Simulation summary

When cinnabar-type HgSe is calculated with QSGW with the vertex, the bandgap Eg (QSGW + vertex) is 1.33 eV and the lowest direct QP bandgap (QSGW incl. vertex correction) is 1.44 eV. Experiment gives HgSe (F-43m) a band gap of 0.0 eV (zero-gap material).

We ran QSGW with the vertex on tetragonal Zr₃Ba₄O₁₀ [No. 139] and found that its bandgap Eg (QSGW + vertex) is 6.22 eV and its lowest direct QP bandgap (QSGW incl. vertex correction) is 6.52 eV.